Calculated properties

Compound	Symmetry	Theory	Remark	Result
NaPb2GaI6	R3	r2SCAN+rVV10	-	distance to the convex hull 64 meV atom⁻¹; atomisation energy per atom 2.66 eV atom⁻¹; density ρ 5.18 g cm⁻³; formation energy E_f calculated with spin–orbit coupling (SOC) -0.694 eV atom⁻¹
monoclinic MnNbVO6 (manganese niobium vanadium oxide)	P2_1/m, monoclinic	r2SCAN+U	-	distance to the convex hull 38 meV atom⁻¹; density ρ 4.53 g cm⁻³
monoclinic B4 O13 Sr7	C2/c, monoclinic	r2SCAN meta-GGA	-	distance to the convex hull 49 meV atom⁻¹; atomisation energy per atom 6.13 eV atom⁻¹; density ρ 4.36 g cm⁻³
monoclinic Na2AgPuBr6 (sodium silver plutonium bromide)	P2_1/c, monoclinic	r2SCAN+U	-	distance to the convex hull 21 meV atom⁻¹; density ρ 4.88 g cm⁻³
orthorhombic Br1 Cl3 Pd1 Tl2	Amm2, orthorhombic	r2SCAN+rVV10	-	distance to the convex hull 12 meV atom⁻¹; atomisation energy per atom 3.02 eV atom⁻¹; density ρ 5.47 g cm⁻³; formation energy E_f calculated with spin–orbit coupling (SOC) -0.889 eV atom⁻¹
KPbMgCl6	P-31c	r2SCAN+rVV10	-	distance to the convex hull 74 meV atom⁻¹; atomisation energy per atom 3.24 eV atom⁻¹; density ρ 3.08 g cm⁻³; formation energy E_f calculated with spin–orbit coupling (SOC) -1.682 eV atom⁻¹
C18H10F2N2O	P-1	r2SCAN+rVV10	-	distance to the convex hull 324 meV atom⁻¹; atomisation energy per atom 5.47 eV atom⁻¹; density ρ 1.55 g cm⁻³
monoclinic Na2RuCl6 (sodium ruthenium chloride)	P2_1/c, monoclinic	r2SCAN meta-GGA	-	distance to the convex hull 0.0 meV atom⁻¹; atomisation energy per atom 3.16 eV atom⁻¹; density ρ 2.82 g cm⁻³
MnBPO4(OH)2	P3221	r2SCAN+U	-	distance to the convex hull 0.0 meV atom⁻¹; density ρ 3.03 g cm⁻³
monoclinic CsAgLaCl5 (cesium silver lanthanum chloride)	C2/c, monoclinic	r2SCAN+rVV10	-	distance to the convex hull 94 meV atom⁻¹; atomisation energy per atom 3.96 eV atom⁻¹; density ρ 3.44 g cm⁻³
monoclinic C16H14CdN2O6	C2/c, monoclinic	r2SCAN+rVV10	-	distance to the convex hull 163 meV atom⁻¹; atomisation energy per atom 5.10 eV atom⁻¹; density ρ 2.00 g cm⁻³
tetragonal Na1 O4	P4/mbm, tetragonal	r2SCAN meta-GGA	-	distance to the convex hull 0.0 meV atom⁻¹; atomisation energy per atom 3.02 eV atom⁻¹; density ρ 2.26 g cm⁻³
trigonal CaBiInCl6 (calcium bismuth indium chloride)	P-31c, trigonal	r2SCAN+rVV10	-	distance to the convex hull 84 meV atom⁻¹; atomisation energy per atom 3.38 eV atom⁻¹; density ρ 3.37 g cm⁻³; formation energy E_f calculated with spin–orbit coupling (SOC) -1.633 eV atom⁻¹
rhombohedral Cd1 I1 Li1 S1	R3m, rhombohedral	r2SCAN+rVV10	-	distance to the convex hull 45 meV atom⁻¹; atomisation energy per atom 2.90 eV atom⁻¹; density ρ 4.19 g cm⁻³; formation energy E_f calculated with spin–orbit coupling (SOC) -1.023 eV atom⁻¹
orthorhombic CsCuHfS3 (cesium copper hafnium sulfide)	Cmcm, orthorhombic	r2SCAN meta-GGA	-	distance to the convex hull 0.0 meV atom⁻¹; atomisation energy per atom 4.79 eV atom⁻¹; density ρ 5.48 g cm⁻³; formation energy E_f calculated with spin–orbit coupling (SOC) -1.486 eV atom⁻¹
monoclinic Cs3LaBi2Se6 (cesium lanthanum bismuth selenide)	C2/m, monoclinic	r2SCAN+rVV10	-	distance to the convex hull 0.0 meV atom⁻¹; atomisation energy per atom 3.64 eV atom⁻¹; density ρ 5.77 g cm⁻³; formation energy E_f calculated with spin–orbit coupling (SOC) -1.263 eV atom⁻¹
Ca10V6O25	P-6	r2SCAN meta-GGA	-	distance to the convex hull 0.0 meV atom⁻¹; atomisation energy per atom 6.02 eV atom⁻¹; density ρ 3.13 g cm⁻³
monoclinic Cs1 Mo1 N3 O11	C2, monoclinic	r2SCAN meta-GGA	-	distance to the convex hull 0.0 meV atom⁻¹; atomisation energy per atom 4.18 eV atom⁻¹; density ρ 2.97 g cm⁻³
monoclinic RbAgMnCl4 (rubidium silver manganese chloride)	P2_1/m, monoclinic	r2SCAN+U+rVV10	-	distance to the convex hull 73 meV atom⁻¹; density ρ 3.47 g cm⁻³
triclinic C16H20CaO12P2	P-1, triclinic	r2SCAN+rVV10	-	distance to the convex hull 120 meV atom⁻¹; atomisation energy per atom 4.99 eV atom⁻¹; density ρ 1.73 g cm⁻³
triclinic C15H23NO5	P1, triclinic	r2SCAN+rVV10	-	distance to the convex hull 168 meV atom⁻¹; atomisation energy per atom 4.59 eV atom⁻¹; density ρ 1.37 g cm⁻³
PdIBr	P21/c	r2SCAN+rVV10	-	distance to the convex hull 0.0 meV atom⁻¹; atomisation energy per atom 2.80 eV atom⁻¹; density ρ 6.02 g cm⁻³; formation energy E_f calculated with spin–orbit coupling (SOC) -0.333 eV atom⁻¹
rhombohedral AgScTe2 (silver scandium telluride)	R-3m, rhombohedral	r2SCAN+rVV10	-	distance to the convex hull 62 meV atom⁻¹; atomisation energy per atom 3.97 eV atom⁻¹; density ρ 6.41 g cm⁻³; formation energy E_f calculated with spin–orbit coupling (SOC) -0.860 eV atom⁻¹
Ba4ScWReO12	R3m	r2SCAN meta-GGA	-	distance to the convex hull 0.0 meV atom⁻¹; atomisation energy per atom 6.20 eV atom⁻¹; density ρ 7.17 g cm⁻³; formation energy E_f calculated with spin–orbit coupling (SOC) -2.940 eV atom⁻¹
orthorhombic C13H16N4O2	P2_12_12, orthorhombic	r2SCAN+rVV10	-	distance to the convex hull 162 meV atom⁻¹; atomisation energy per atom 4.83 eV atom⁻¹; density ρ 1.43 g cm⁻³
tetragonal As1 La1 O4	I4_1/amd, tetragonal	r2SCAN meta-GGA	-	distance to the convex hull 15 meV atom⁻¹; atomisation energy per atom 5.62 eV atom⁻¹; density ρ 5.13 g cm⁻³
monoclinic C1 K1 O3 Tl1	C2/c, monoclinic	r2SCAN meta-GGA	-	distance to the convex hull 10 meV atom⁻¹; atomisation energy per atom 4.74 eV atom⁻¹; density ρ 5.15 g cm⁻³; formation energy E_f calculated with spin–orbit coupling (SOC) -1.531 eV atom⁻¹
tetragonal CsNdF4 (cesium neodymium fluoride)	P4/mmm, tetragonal	r2SCAN meta-GGA	4f levels left out	distance to the convex hull 32 meV atom⁻¹; density ρ 5.17 g cm⁻³
K2InBiO	P21/m	r2SCAN+rVV10	-	distance to the convex hull 70 meV atom⁻¹; atomisation energy per atom 2.95 eV atom⁻¹; density ρ 4.69 g cm⁻³; formation energy E_f calculated with spin–orbit coupling (SOC) -0.970 eV atom⁻¹
tetragonal Ag1 As1 In2 Te2	I-4m2, tetragonal	r2SCAN+rVV10	-	distance to the convex hull 12 meV atom⁻¹; atomisation energy per atom 3.08 eV atom⁻¹; density ρ 5.85 g cm⁻³; formation energy E_f calculated with spin–orbit coupling (SOC) -0.322 eV atom⁻¹
monoclinic Ag3 Br2 Cl6 Ta1	C2/m, monoclinic	r2SCAN+rVV10	-	distance to the convex hull 36 meV atom⁻¹; atomisation energy per atom 3.44 eV atom⁻¹; density ρ 4.77 g cm⁻³; formation energy E_f calculated with spin–orbit coupling (SOC) -1.045 eV atom⁻¹
rhombohedral NaLuTe2 (sodium lutetium telluride)	R-3m, rhombohedral	r2SCAN+rVV10	-	distance to the convex hull 0.0 meV atom⁻¹; atomisation energy per atom 4.17 eV atom⁻¹; density ρ 6.26 g cm⁻³; formation energy E_f calculated with spin–orbit coupling (SOC) -1.481 eV atom⁻¹